Calculated properties

When C6H5Cl2N (P21/c) is calculated with r2SCAN+rVV10, the average net Bader charge per C atom is 0.11 e, the average net Bader charge per H atom is 0.22 e, the average net Bader charge per N atom is -1.24 e and the average net Bader charge per Cl atom is -0.27 e.

When Cs₂HgU₃S₈ (Cm) is calculated with r2SCAN+rVV10, the net magnetization is 0.10 T and the Fermi-level spin polarization is 100 %.

We ran DFT-r2SCAN on ZrNbAl (I4/mmm) and found that its electric field gradient V_zz at Zr is -3.62 ×10²¹ V/m², its asymmetry parameter of the electric field gradient at Zr is 0.00, its absolute value of eQV_zz/h at the zirconium nucleus is 15.4 MHz, its highest-frequency Zr NQR line is 4.62 MHz, its electric field gradient V_zz at Nb is 9.86 ×10²¹ V/m² and its asymmetry parameter of the electric field gradient at Nb is 0.99.

When C₆H₃CsN₂O₆ (P-1) is calculated with r2SCAN+rVV10, the Pugh ratio (K/G) is 2.55, the longitudinal wave speed c_L is 3.45 km/s, the v_t is 1.75 km/s, the mean acoustic wave velocity is 1.96 km/s, the Debye temperature θ_D is 259 K and the theoretical minimum κ_L is 0.76 W/(m·K).

We ran DFT-r2SCAN on Sr3Nb3Mo4S14F3 (P-6) and found that its net spin moment is 0.00 Bohr magnetons per atom.

We ran DFT-HSE06 on MgZr₃N (Pmmm) (at 12 GPa) and found that its lowest ω_opt(Γ) (< 0 if imaginary) is 151.8 cm⁻¹.

We ran r2SCAN+U on La₂NiAlO₆ (C2/m) and found that its electron effective mass along [010] is 1.4 m_e, its m_e* at 12° from a is 1.5 m_e and its electron m* at 12° relative to the a–b plane normal is 2.5 m_e.

When the 2D heterostructure WSe₂/W₀.₇₅Mo₀.₂₅Te₂ is calculated with r2SCAN+rVV10 with HSE06 band edges (remark: this method failed a lab check: barrier for holes), the valence band offset ΔE_v (positive if lower in WSe₂) is 0.371 eV.

When C4H4O4N2 (P21/c) is calculated with r2SCAN+rVV10, the average net Bader charge per C atom is 0.15 e, the average net Bader charge per H atom is 0.18 e, the average net Bader charge per O atom is -0.49 e and the average net Bader charge per N atom is 0.33 e.

We ran rev-vdW-DF2 on Ba2ZnCuAl6 (R-3m) and found that its calculated energy gap is 0.00 eV.

When TlY(CO₃)₂ (C2/c) is calculated with DFT-r2SCAN, the E_hull is 0.0 meV/atom, the cohesive energy is 5.93 eV atom⁻¹, the theoretical density is 5.09 g cm⁻³ and the formation enthalpy with spin-orbit coupling is -2.067 eV atom⁻¹.

We ran DFT-r2SCAN on GaPSeS3 (P1) and found that its shear modulus of elasticity is 17.6 GPa, its E is 42.9 GPa, its ν is 0.22, its theoretical density is 3.20 g cm⁻³, its B is 23.8 GPa and its A^U is 2.1.

We ran r2SCAN+rVV10 with HSE06 band edges on Zr_{Sc} in Sc₂TeSe₂ (Immm) and found that its number of singly occupied orbitals in the +1 charge state is 0.00 and its number of singly occupied orbitals in the 0 charge state is 1.

When Pd₁₂Cu₃Al (P4/mmm) is calculated with DFT-r2SCAN, the real part of the dielectric function at 633 nm is -13 and the imaginary permittivity ε″ at 633 nm is 18.

We ran r2SCAN+rVV10 on HgCd2Se2S (Cmc21) and found that its volume is 27.4 Å³ per atom.

When Rb₂Nb₃Cl₉ (C2/m) is calculated with DFT-HSE06, the calculated smallest direct gap is 1.59 eV and the calculated E_gap with SO coupling is 1.53 eV.